{"compound": "rhombohedral Zn5TeSe4", "space_group": "R3m", "system": "hole carriers", "method": "HSE06 with spin–orbit coupling", "peak thermoelectric power factor per relaxation time at 300 K [×10¹⁰ W/(m K² s)]": 3.2, "peak thermoelectric power factor per relaxation time at 600 K [×10¹⁰ W/(m K² s)]": 5.5, "peak thermoelectric power factor per relaxation time at 900 K [×10¹⁰ W/(m K² s)]": 7.6}
{"compound": "tetragonal SrCuTeF", "space_group": "P4/nmm", "system": "hole carriers", "method": "HSE06 with spin–orbit coupling", "peak thermoelectric power factor per relaxation time at 300 K [×10¹⁰ W/(m K² s)]": 5.6, "peak thermoelectric power factor per relaxation time at 600 K [×10¹⁰ W/(m K² s)]": 18, "peak thermoelectric power factor per relaxation time at 900 K [×10¹⁰ W/(m K² s)]": 33}
{"compound": "SrMg(SO4)2", "space_group": "R-3", "system": "electrons", "method": "HSE06 with spin–orbit coupling", "peak thermoelectric power factor per relaxation time at 300 K [×10¹⁰ W/(m K² s)]": 2.9, "peak thermoelectric power factor per relaxation time at 600 K [×10¹⁰ W/(m K² s)]": 7.9, "peak thermoelectric power factor per relaxation time at 900 K [×10¹⁰ W/(m K² s)]": 18}
{"compound": "tetragonal CuAl2AsSe2", "space_group": "I-4m2", "system": "hole carriers", "method": "r2SCAN with spin–orbit coupling", "remark": "The undoped crystal's own electrons and holes change the coefficient by 10 μV/K or more up to 10¹⁸ per cm³ at 900 K, and the second set's often at heavier doping and lower temperature too. Those values hang on the gap, and on giving electrons and holes the same relaxation time. r2SCAN usually makes a gap too narrow. HSE06 gives these bands a gap of 1.77 eV", "peak thermoelectric power factor per relaxation time at 300 K [×10¹⁰ W/(m K² s)]": 14, "peak thermoelectric power factor per relaxation time at 600 K [×10¹⁰ W/(m K² s)]": 39, "peak thermoelectric power factor per relaxation time at 900 K [×10¹⁰ W/(m K² s)]": 57}
{"compound": "orthorhombic TlF", "space_group": "Pbcm", "system": "n-type carriers", "method": "r2SCAN with spin–orbit coupling", "peak thermoelectric power factor per relaxation time at 300 K [×10¹⁰ W/(m K² s)]": 11, "peak thermoelectric power factor per relaxation time at 600 K [×10¹⁰ W/(m K² s)]": 30, "peak thermoelectric power factor per relaxation time at 900 K [×10¹⁰ W/(m K² s)]": 53}
{"compound": "cubic HfAuIn", "space_group": "F-43m", "system": "n-type carriers", "method": "HSE06 with spin–orbit coupling", "peak thermoelectric power factor per relaxation time at 300 K [×10¹⁰ W/(m K² s)]": 10, "peak thermoelectric power factor per relaxation time at 600 K [×10¹⁰ W/(m K² s)]": 28, "peak thermoelectric power factor per relaxation time at 900 K [×10¹⁰ W/(m K² s)]": 50}
{"compound": "tetragonal Ag2GeP2", "space_group": "I-42d", "system": "n-type carriers", "method": "r2SCAN with spin–orbit coupling", "remark": "The undoped crystal's own electrons and holes change the coefficient by 10 μV/K or more up to 10¹⁹ per cm³ at 300 K, up to 10¹⁹ at 600 K and up to 10²⁰ at 900 K, and the second set's often at heavier doping and lower temperature too. Those values hang on the overlap, and on giving electrons and holes the same relaxation time. r2SCAN can close a real gap. HSE06 gives these bands a gap of 0.19 eV", "peak thermoelectric power factor per relaxation time at 300 K [×10¹⁰ W/(m K² s)]": 2.2, "peak thermoelectric power factor per relaxation time at 600 K [×10¹⁰ W/(m K² s)]": 5.9, "peak thermoelectric power factor per relaxation time at 900 K [×10¹⁰ W/(m K² s)]": 15}
{"compound": "orthorhombic Sr3As2", "space_group": "Pnma", "system": "n-type carriers", "method": "r2SCAN with spin–orbit coupling", "peak thermoelectric power factor per relaxation time at 300 K [×10¹⁰ W/(m K² s)]": 9.1, "peak thermoelectric power factor per relaxation time at 600 K [×10¹⁰ W/(m K² s)]": 20, "peak thermoelectric power factor per relaxation time at 900 K [×10¹⁰ W/(m K² s)]": 26}
{"compound": "Rb2NaHoF6", "space_group": "I4/m", "system": "holes", "method": "hybrid DFT (HSE06)", "remark": "The holes are so heavy that they may hop rather than move in bands, which the calculation assumes", "peak thermoelectric power factor per relaxation time at 300 K [×10¹⁰ W/(m K² s)]": 24, "peak thermoelectric power factor per relaxation time at 600 K [×10¹⁰ W/(m K² s)]": 24, "peak thermoelectric power factor per relaxation time at 900 K [×10¹⁰ W/(m K² s)]": 22}
{"compound": "orthorhombic Mg6Sn2Si", "space_group": "Immm", "system": "n-type carriers", "method": "HSE06 with spin–orbit coupling", "peak thermoelectric power factor per relaxation time at 300 K [×10¹⁰ W/(m K² s)]": 27, "peak thermoelectric power factor per relaxation time at 600 K [×10¹⁰ W/(m K² s)]": 76, "peak thermoelectric power factor per relaxation time at 900 K [×10¹⁰ W/(m K² s)]": 130}
{"compound": "monoclinic MgGa2TeO6", "space_group": "C2/c", "system": "hole carriers", "method": "HSE06 with spin–orbit coupling", "peak thermoelectric power factor per relaxation time at 300 K [×10¹⁰ W/(m K² s)]": 18, "peak thermoelectric power factor per relaxation time at 600 K [×10¹⁰ W/(m K² s)]": 24, "peak thermoelectric power factor per relaxation time at 900 K [×10¹⁰ W/(m K² s)]": 24}
{"compound": "tetragonal AgIn2AsS2", "space_group": "I-4m2", "system": "n-type carriers", "method": "r2SCAN with spin–orbit coupling", "remark": "The undoped crystal's own electrons and holes change the coefficient by 10 μV/K or more up to 10¹⁸ per cm³ at 600 K and up to 10¹⁹ at 900 K, and the second set's often at heavier doping and lower temperature too. Those values hang on the gap, and on giving electrons and holes the same relaxation time. r2SCAN usually makes a gap too narrow. HSE06 gives these bands a gap of 0.77 eV", "max. power factor/τ (Seebeck magnitude ≥ 100 μV/K, T = 900 K) [×10¹⁰ W/(m K² s)]": 5.2}
{"compound": "monoclinic K2Ag4S3", "space_group": "C2/m", "system": "n-type carriers", "method": "HSE06 with spin–orbit coupling", "peak thermoelectric power factor per relaxation time at 300 K [×10¹⁰ W/(m K² s)]": 2.3, "peak thermoelectric power factor per relaxation time at 600 K [×10¹⁰ W/(m K² s)]": 5.9, "peak thermoelectric power factor per relaxation time at 900 K [×10¹⁰ W/(m K² s)]": 9.2}
{"compound": "LaAsO4", "space_group": "I41/a", "system": "holes", "method": "HSE06 with spin–orbit coupling", "remark": "The holes are so heavy that they may hop rather than move in bands, which the calculation assumes", "peak thermoelectric power factor per relaxation time at 300 K [×10¹⁰ W/(m K² s)]": 21, "peak thermoelectric power factor per relaxation time at 600 K [×10¹⁰ W/(m K² s)]": 30, "peak thermoelectric power factor per relaxation time at 900 K [×10¹⁰ W/(m K² s)]": 32}
{"compound": "tetragonal Cu2MgGeTe4", "space_group": "I-42m", "system": "n-type carriers", "method": "r2SCAN with spin–orbit coupling", "remark": "The undoped crystal's own electrons and holes change the coefficient by 10 μV/K or more up to 10¹⁸ per cm³ at 300 K, up to 10¹⁹ at 600 K and up to 10²⁰ at 900 K, and the second set's often at heavier doping and lower temperature too. Those values hang on the gap, and on giving electrons and holes the same relaxation time. r2SCAN usually makes a gap too narrow. HSE06 gives these bands a gap of 0.71 eV", "peak thermoelectric power factor per relaxation time at 300 K [×10¹⁰ W/(m K² s)]": 5.0, "peak thermoelectric power factor per relaxation time at 600 K [×10¹⁰ W/(m K² s)]": 13, "peak thermoelectric power factor per relaxation time at 900 K [×10¹⁰ W/(m K² s)]": 23}
{"compound": "zinc-blende CdSe", "system": "hole carriers", "method": "r2SCAN with spin–orbit coupling", "remark": "The undoped crystal's own electrons and holes change the coefficient by 10 μV/K or more up to 10¹⁸ per cm³ at 900 K, and the second set's often at heavier doping and lower temperature too. Those values hang on the gap, and on giving electrons and holes the same relaxation time. r2SCAN usually makes a gap too narrow. HSE06 gives these bands a gap of 1.39 eV", "max. power factor/τ (Seebeck magnitude ≥ 100 μV/K, T = 300 K) [×10¹⁰ W/(m K² s)]": 6.6, "max. power factor/τ (Seebeck magnitude ≥ 100 μV/K, T = 600 K) [×10¹⁰ W/(m K² s)]": 26}